Simulation summary

At the r2SCAN level, K2BaSnSe4 (space group I-42m) shows a unit cell volume (16 atoms) of 503.7 Å³.

At the r2SCAN level, NbWRh2Ni4 (space group Cmmm) shows a unit-cell volume of 203.7 Å³ and a number of formula units Z of 2.